DFT results

At the r²SCAN level, V4Al2CN [P-3m1] shows an electric field gradient (EFG) Vzz at nitrogen nuclei of 0.03 ×10²¹ V/m².
According to r2SCAN+rVV10 with HSE06 band edges, nitrogen at the sulfur position (N(S)) in Cd4 S1 Te3 [#31] (under the most favorable growth conditions for the defect) has a formation energy (EF = Eg/2) of 2.51 eV.
According to BEEF-vdW, PdTe2 (palladium ditelluride) [#164] has a lowest q = 0 optical phonon frequency ν_opt (minus sign if imaginary) of 61.44 cm^-1.
According to PET-OMat-S (machine-learned potential), Mo6Al7 [R-3m] has a single-crystal elastic constant C44 of 70.74 GPa, a Poisson's ratio (Hill) of 0.263, a longitudinal acoustic velocity (polycrystalline average) of 6.601 km/s, a speed of sound (shear waves, polycrystal) of 3.743 km/s and an elastic Debye temperature θD of 502.0 K.
At the r²SCAN level, Gd1 In1 O2 [#164] shows an E_form of -2.6 eV atom⁻¹.
At the r²SCAN level, Cs2 F6 K1 Y1 [#225] shows a bulk elastic modulus of 34 GPa.
At the r²SCAN level, Ga1 W3 [#223] shows an atomic volume of 15 Å³/atom.
At the r²SCAN level, Ag1 Ba4 Cu1 O6 [#63] shows a highest phonon frequency ω_max of 610 cm^-1, a frequency of the uppermost LO branch as q → 0 of 610 cm^-1, a DOS-weighted average phonon frequency ωav of 233 cm^-1, a θD (from mean phonon frequency) of 447 K, a largest phonon DOS gap of 11 cm^-1 and a vibrational zero-point energy of 43.4 meV atom⁻¹.